Calculated properties

When HfZr₂Co₄Si₄ in Imm2, orthorhombic is calculated with r2SCAN, the mean interatomic distance between zirconium and its 6 nearest neighbouring atoms is 2.736 Å.